ScYO3 (P2_1/m, monoclinic) was studied in MACE-MPA-0 (machine-learned potential), where its cell volume V (10 atoms) equals 149.4 Å³.
C16H32Co3N6O16S2 (P-1, triclinic) was studied in r2SCAN+rVV10, where its unit cell volume (75 atoms) equals 619.5 Å³.
Hf5ZrN6 (P-3m1, trigonal) was studied in GGA-PBE, where its unit-cell volume (Z = 1) equals 140.9 Å³ and its volume per atom equals 11.74 Å³.
Within BLYP, wolframite-type ScTaO4 is found to have a cell volume of 146.9 Å³ and a number of formula units Z of 2.
Within MACE-MPA-0 (machine-learned potential), K4ZnCSe (R3m) is found to have a conventional cell volume (hexagonal axes, 21 atoms) of 675.2 Å³.
Sb2SiO5 (Cmc2_1, orthorhombic) was studied in r2SCAN+D4, where its cell volume (32 atoms) equals 430.7 Å³ and its volume per atom equals 13.46 Å³.
Within r2SCAN+rVV10, RbSnBr3 (Pnma, orthorhombic) is found to have a unit cell volume of 667.8 Å³, a number of atoms in the cell of 20 and a volume per atom of 33.39 Å³.
Within GGA-PBEsol, BaSrZrRuO6 (Pmmm, orthorhombic) is found to have a unit cell volume (Z = 1) of 132.7 Å³ and a volume per atom of 13.27 Å³.
Within r2SCAN meta-GGA, RuPt (R-3m, rhombohedral) is found to have a volume of the conventional unit cell (hexagonal axes) of 173.3 Å³, a number of atoms in the cell of 12 and a volume per atom of 14.44 Å³.
Ag2CdSiSeTe3 (Cm) was studied in HSE06 hybrid DFT, where its conventional cell volume equals 482.9 Å³, its number of atoms in the cell equals 16 and its volume per atom equals 30.18 Å³.
C6Cl4S4 (P2_1/c, monoclinic) was studied in HSE06+D3(BJ), where its unit cell volume equals 559.0 Å³, its number of atoms in the cell equals 28 and its volume per atom equals 19.96 Å³.
Hf4ZrN5 (I4/m, tetragonal) was studied in r2SCAN meta-GGA, where its unit cell volume equals 233.6 Å³ and its number of formula units Z equals 2.